Simulation summary

DFT (PBEsol) run on HgZnS2 in P3m1 finished: entropy at 298.15 K = 148.00 J/(mol K)
DFT (PBEsol) run on trigonal MgLaCuP2 in #156 finished: entropy at 298.15 K = 152.15 J/(mol K)
PET-OMAD-S (machine-learned potential) run on tetragonal strontium thioaluminate (SrAl2S4) in #97 finished: entropy at 298.15 K = 197.82 J/(mol K)
DFT (r2SCAN) run on tetragonal Ba4SSe3 in #123 finished: entropy at 298.15 K = 353.36 J/(mol K)
DFT (PBEsol) run on tetragonal NbPt2 in #139 finished: entropy at 298.15 K = 121.92 J/(mol K)
DFT (PBEsol) run on tetragonal ZrAl2Ge in #139 finished: entropy at 298.15 K = 114.04 J/(mol K)
DFT (PBEsol) run on hexagonal IrPd in #187 finished: entropy at 298.15 K = 75.44 J/(mol K)
DFT (PBEsol) run on Ag3Ga in P-6m2 finished: entropy at 298.15 K = 169.48 J/(mol K)
PET-OMAD-S (machine-learned potential) run on tetragonal CaLaS2 in #123 finished: entropy at 298.15 K = 124.40 J/(mol K)
DFT (PBEsol) run on delafossite silver aluminate (AgAlO2) in #166 finished: entropy at 298.15 K = 70.92 J/(mol K)
DFT (PBEsol) run on α-quartz silica (SiO2), pressurized to 1.5 GPa finished: entropy at 298.15 K = 42.99 J/(mol K) [lab value: SiO2 (quartz, P3121) at ambient pressure: standard entropy 41.4 J/(mol K) (298 K, calorimetry)]
DFT (PBEsol) run on rhombohedral barium titanate (BaTiO3), pressurized to 5 GPa finished: entropy at 298.15 K = 104.55 J/(mol K) [lab value: BaTiO3 (P4mm) at ambient pressure: standard entropy 107.95 J/(mol K) (298 K)]
DFT (PBEsol) run on trigonal HgCdS2 in #156 finished: entropy at 298.15 K = 160.32 J/(mol K)
DFT (PBEsol) run on hexagonal TiNbC2 in #187 finished: entropy at 298.15 K = 59.44 J/(mol K)
DFT (r2SCAN) run on tetragonal GaB2N2P in #119 finished: entropy at 298.15 K = 64.80 J/(mol K)
DFT (PBEsol) run on Ca2AsI in R-3m finished: entropy at 298.15 K = 158.72 J/(mol K)